First-principles data

cooperite (PtS), ε_biax = -3% in the (001) plane | PBEsol | lowest optical phonon at the zone centre (negative if imaginary): 106.0 cm⁻¹